DFT results

At the r²SCAN level, InP4N7 (Pmn21) shows a barrier height for polarisation switching, upper bound of 388 meV per atom, an upper bound on the polar well depth of 215 meV per atom and an energy of the nonpolar reference structure relative to the polar phase of 215 meV per atom.
At the r²SCAN level, Lu4Zr3O12 (P1) shows a barrier height for polarisation switching, upper bound of 103 meV per atom, an upper bound on the polar well depth of 103 meV per atom, an ideal polarisation reversal field (upper limit) of 54.9 MV/cm and an energy of the nonpolar reference structure relative to the polar phase of 103 meV per atom.
At the r2SCAN+U level, Mg2ScWO6 (P1) shows a barrier height for polarisation switching, upper bound of 81.3 meV per atom.